Simulation summary

Q: What does HSE06 give for LaScTa2O8 (C2)?
A: The volume of the conventional unit cell is 298.0 Å³, the number of atoms in the cell is 24 and the volume per atom is 12.42 Å³.